Simulation summary

With r2SCAN+rVV10, we obtain for zinc tetracyanoborate in P-3m1 a Pugh ratio (K/G) of 2.64, a longitudinal speed of sound of 4.36 km s⁻¹, a transverse wave speed cT of 2.19 km s⁻¹, a mean sound speed of 2.45 km s⁻¹, a characteristic Debye temperature Θ of 297 K and a κ_min of 0.80 W/(m·K).

With DFT-r2SCAN, we obtain for Al4AuPd3 in R3 a bulk modulus B of 161 GPa.